DFT results

Task: estimate the r2SCAN+rVV10 result for Pb(111) on MgAl2O4(001) (spinel structure) (remark: this method failed a lab check: a work of adhesion's change between two substrates).
Answer: work of separation 0.40 J/m², work of adhesion (at most twice the metal's surface energy) 0.40 J/m² and contact angle 98 degrees